DFT results

With PET-OMAD-S+D3(BJ) (machine-learned potential), we obtain for zinc-blende CdTe a cell volume (Z = 4) of 263.7 Å³.